DFT results

- CaBiInCl6 in P-31c: HSE06 computed least direct gap 3.73 eV, computed band gap with spin-orbit coupling 2.56 eV, computed least direct gap with spin-orbit coupling 2.56 eV